Computed values

## tetragonal Cs₂GeClBr₅ (I4mm, No. 107)
DFT-HSE06 results
unit cell volume: 651.9 Å³
number of formula units Z: 2